Computed values

Cu4Pd3Ni in #71 by r2SCAN+SOC => spin-only magnetisation 0.09 T
Zn3FeZr2 in #166 by r2SCAN+SOC => spin-only magnetisation 0.07 T